r2SCAN meta-GGA run on Ti2AlN (space group R3m) finished: interband ε2 (0.5 eV) = 22, interband ε2 (0.75 eV) = 21, interband ε2 (1 eV) = 26, interband ε2 (1.25 eV) = 24, interband ε2 (1.5 eV) = 24, interband ε2 (2 eV) = 17
r2SCAN meta-GGA run on ZrPd6Au5 (space group Cmmm) finished: interband ε2 (0.5 eV) = 56, interband ε2 (0.75 eV) = 47, interband ε2 (1 eV) = 29, interband ε2 (1.25 eV) = 28, interband ε2 (1.5 eV) = 29, interband ε2 (2 eV) = 25
r2SCAN meta-GGA run on Mn2TiSi (space group P4/mmm) finished: interband ε2 (0.5 eV) = 38, interband ε2 (0.75 eV) = 36, interband ε2 (1 eV) = 29, interband ε2 (1.25 eV) = 24, interband ε2 (1.5 eV) = 23, interband ε2 (2 eV) = 24
r2SCAN meta-GGA run on Ca8RhIn2 (space group C2/m) finished: interband ε2 (0.5 eV) = 37, interband ε2 (0.75 eV) = 33, interband ε2 (1 eV) = 30, interband ε2 (1.25 eV) = 25, interband ε2 (1.5 eV) = 21, interband ε2 (2 eV) = 13
r2SCAN meta-GGA run on Ti3GaC (space group P2/m) finished: interband ε2 (3 eV) = 15, interband ε2 (5 eV) = 11
r2SCAN meta-GGA run on Y2Rh2Ir3B4 (space group Fmmm) finished: interband ε2 (3 eV) = 11, interband ε2 (5 eV) = 9.5
r2SCAN meta-GGA run on ScRuRhIn (space group Pmmm) finished: interband ε2 (3 eV) = 13, interband ε2 (5 eV) = 12
r2SCAN meta-GGA run on ScRu3C (space group Pm-3m) finished: interband ε2 (0.5 eV) = 57, interband ε2 (0.75 eV) = 22, interband ε2 (1 eV) = 18, interband ε2 (1.25 eV) = 12, interband ε2 (1.5 eV) = 12, interband ε2 (2 eV) = 14
r2SCAN meta-GGA run on Pd4InSn12 (space group Im-3) finished: interband ε2 (3 eV) = 11, interband ε2 (5 eV) = 3.8
r2SCAN meta-GGA run on Na4PaO5 (space group I4/m) finished: interband ε2 (3 eV) = 1.4, interband ε2 (5 eV) = 1.7
r2SCAN+rVV10 run on CaYNi2 (space group R3m) finished: interband ε2 (3 eV) = 8.2, interband ε2 (5 eV) = 3.5
r2SCAN meta-GGA run on MoNiSi (space group Pnma) finished: interband ε2 (0.5 eV) = 73, interband ε2 (0.75 eV) = 54, interband ε2 (1 eV) = 34, interband ε2 (1.25 eV) = 26, interband ε2 (1.5 eV) = 25, interband ε2 (2 eV) = 23